Calculated properties

DFT (r2SCAN) run on monoclinic NaNbO2F2 (100) surface in No. 14, F-terminated, with Na beneath finished: surface formation energy = 0.26 J m⁻²
DFT (r2SCAN) run on B2 HfRu (110) surface, HfRu-terminated, with HfRu beneath finished: surface formation energy = 2.54 J m⁻²
DFT (r2SCAN) run on Ruddlesden-Popper Sr2TiO4 (001) surface finished: surface formation energy = 0.76 J m⁻²
DFT (r2SCAN) run on Ti2BC in C2/m, (20-1) surface finished: surface formation energy = 2.60 J m⁻²
r2SCAN+rVV10 run on triclinic RuSi4P4 (11-1) surface in No. 1 finished: surface formation energy = 1.56 J m⁻²
DFT-PBEsol run on tetragonal TaNi2B2 (110) surface in No. 139, non-spin-polarized finished: surface formation energy = 3.20 J m⁻²
PBEsol+SOC run on tetragonal Rh4Ni3Ge (100) surface in No. 139, 3.8 Å slab finished: surface formation energy = 2.27 J m⁻²
DFT (r2SCAN) run on Mg4In3 in Immm, (110) surface finished: surface formation energy = 0.50 J m⁻²